At the BEEF-vdW level, VPbO$_2$ (R$\bar{3}$m, rhombohedral) (+2% uniaxial strain along [11-20]) shows an average volume per atom of 15 A^3/atom.